1. NiAuBi2 (P-3m1): r2SCAN+rVV10 M_tot per f.u. 0.00 Bohr magnetons
2. rhombohedral intermetallic La3Pd2Al7 (R-3m): DFT-PBEsol M_tot per f.u. 0.00 Bohr magnetons